First-principles data

| formula | symmetry | theory | width of the energy range where the principal components of Re ε differ in sign [eV] | mean imaginary part of the interband dielectric function from 800 to 2500 nm |
|---|---|---|---|---|
| rhombohedral Zn6Ga8Sn | R-3 | r2SCAN meta-GGA | 0.00 | 107 |
| orthorhombic Y3Rh4Si4 | Immm | r2SCAN meta-GGA | 0.00 | 45 |
| hexagonal InGa3Sn3 | P6_3/m | r2SCAN meta-GGA | 0.00 | 116 |
| orthorhombic Cu2InSn | Pmm2 | r2SCAN meta-GGA | 0.00 | 57 |
| hexagonal LaPd2In | P6_3/mmc | r2SCAN meta-GGA | 0.00 | 25 |
| orthorhombic Mg6GaSi | Amm2 | r2SCAN meta-GGA | 0.00 | 52 |
| monoclinic Sc4Pd2Zn5 | P2/m | r2SCAN meta-GGA | 0.00 | 47 |
| tetragonal Mg5Au4In | P4/mmm | r2SCAN meta-GGA | 0.00 | 48 |
| hexagonal Sc4SnSbN2 | P-6m2 | r2SCAN meta-GGA | 0.25 | 39 |
| monoclinic Au5AlSn2 | C2/m | r2SCAN meta-GGA | 0.00 | 56 |
| tetragonal Mg5AgIn4 | P4/mmm | r2SCAN meta-GGA | 0.00 | 45 |
| monoclinic BaIn11Ga | C2/m | r2SCAN meta-GGA | 0.00 | 87 |
| rhombohedral Zr2Co3Zn | R-3m | r2SCAN meta-GGA | 0.00 | 44 |
| tetragonal Ni2IrPd | P4/mmm | r2SCAN meta-GGA | 0.00 | 103 |
| monoclinic Zn4Al3 | C2/m | r2SCAN meta-GGA | 0.00 | 85 |
| tetragonal Ca2Pt4AuSi3 | P-4m2 | r2SCAN meta-GGA | 0.00 | 33 |
| Sc5Ir4Ga | P4/mmm | r2SCAN meta-GGA | 0.00 | 49 |
| tetragonal SrPd2Zn4 | P4_2/mnm | r2SCAN meta-GGA | 0.00 | 22 |
| orthorhombic Cu4AuZn3 | Pmma | r2SCAN meta-GGA | 0.00 | 32 |
| Pd2CuAl | I4/mmm | r2SCAN meta-GGA | 0.00 | 14 |
| trigonal La4Pt2Au3 | P-3m1 | r2SCAN meta-GGA | 0.00 | 40 |
| tetragonal SrCu6Si2 | P4/mmm | r2SCAN meta-GGA | 0.00 | 35 |
| Sc4C2PS | P-6m2 | r2SCAN meta-GGA | 0.45 | 8.8 |
| CaNi4As3 | P4/mmm | r2SCAN meta-GGA | 0.00 | 26 |